formula	symmetry	method	result
SnCa2S4	Pnma, No. 62	r²SCAN+rVV10	mean on-site force constant Φii of Ca 85 N/m; mean on-site force constant Φii of Sn 249 N/m; mean on-site force constant Φii of S 115 N/m
GaAgTeS	Cc, No. 9	r²SCAN+rVV10	mean on-site force constant Φii of Ag 50 N/m; mean on-site force constant Φii of Ga 148 N/m; mean on-site force constant Φii of Te 126 N/m; mean on-site force constant Φii of S 138 N/m
CrAlLa3S7	P2_1, No. 4	r²SCAN	mean on-site force constant Φii of La 111 N/m; mean on-site force constant Φii of Al 215 N/m; mean on-site force constant Φii of Cr 103 N/m; mean on-site force constant Φii of S 111 N/m
InNaK2As2	Ibam, No. 72	r²SCAN+rVV10	mean on-site force constant Φii of K 26 N/m; mean on-site force constant Φii of Na 43 N/m; mean on-site force constant Φii of In 112 N/m; mean on-site force constant Φii of As 82 N/m
CuSr2F6	Cmce, No. 64	r²SCAN	mean on-site force constant Φii of Sr 136 N/m; mean on-site force constant Φii of Cu 268 N/m; mean on-site force constant Φii of F 96 N/m
RhLaCa3O6	R-3c, No. 167	r²SCAN	mean on-site force constant Φii of Ca 101 N/m; mean on-site force constant Φii of La 252 N/m; mean on-site force constant Φii of Rh 503 N/m; mean on-site force constant Φii of O 146 N/m
PdLi2H2	I4/mmm, No. 139	r²SCAN	mean on-site force constant Φii of Li 43 N/m; mean on-site force constant Φii of Pd 163 N/m; mean on-site force constant Φii of H 70 N/m
AlGa7As8	F-43m, No. 216	r²SCAN	mean on-site force constant Φii of Ga 152 N/m; mean on-site force constant Φii of Al 165 N/m; mean on-site force constant Φii of As 180 N/m
ZnKB3O6	P-1, No. 2	r²SCAN	mean on-site force constant Φii of K 44 N/m; mean on-site force constant Φii of Zn 195 N/m; mean on-site force constant Φii of B 620 N/m; mean on-site force constant Φii of O 406 N/m
Ba2Na3B6O12F	P6_3/m, No. 176	r²SCAN	mean on-site force constant Φii of Na 58 N/m; mean on-site force constant Φii of Ba 98 N/m; mean on-site force constant Φii of B 653 N/m; mean on-site force constant Φii of O 388 N/m; mean on-site force constant Φii of F 61 N/m
thenardite-type Cd2SiO4	-	r²SCAN	mean on-site force constant Φii of Cd 141 N/m; mean on-site force constant Φii of Si 689 N/m; mean on-site force constant Φii of O 262 N/m
CrScTeO6	P-31c, No. 163	r²SCAN+U	mean on-site force constant Φii of Sc 187 N/m; mean on-site force constant Φii of Cr 408 N/m; mean on-site force constant Φii of Te 740 N/m; mean on-site force constant Φii of O 242 N/m